Calculated properties

- Cu2HgSiSe2S2 (100) (C2): HSE06, as a correction to r²SCAN+rVV10 surface IP (HSE06, most stable facet) 5.33 eV, surface electron affinity χ calculated with HSE06 4.10 eV